{"formula": "ordered CdSiAs0.5Sb1.5", "sg": "C2", "xc": "r2SCAN", "mean interatomic distance between silicon and its 4 nearest neighbouring atoms [angstrom]": 2.540}